Calculated properties

Crystal	Symmetry	Case	Theory	CV(298 K) from r2SCAN harmonic phonons [J/(mol K)]
Li₂Ge₂(AsO₆)(AsO₄)	R3	-	r2SCAN, harmonic, at constant volume	275
tribarium silicate (Ba3SiO5)	I4/mcm	-	r2SCAN, harmonic, at constant volume	180.0
Zn₁₆S₁₅	I4̄3m	-	r2SCAN, harmonic, at constant volume	698
Ruddlesden-Popper Ba₂ZrO₄	-	-	r2SCAN, harmonic, at constant volume	149.8
Li2Rh	P6/mmm	-	r2SCAN, harmonic, at constant volume	63.9
Ti3AlC4	Pm-3m	-	r2SCAN, harmonic, at constant volume	140.8
Ti9Mo3Al4	Pm-3m	-	r2SCAN, harmonic, at constant volume	360
InGa₂AlO₆	P2₁/m	-	r2SCAN, harmonic, at constant volume	181
TiRu₆Ga₅	Cmmm	-	r2SCAN, harmonic, at constant volume	280
Bi₄GeTe₇	P3̄m1	-	r2SCAN+rVV10, harmonic, at constant volume	295
LiRh₃₁	Pm3̄m	element: Li	r2SCAN, harmonic, at constant volume	746
Na₃HgF₇	Cm	-	r2SCAN, harmonic, at constant volume	248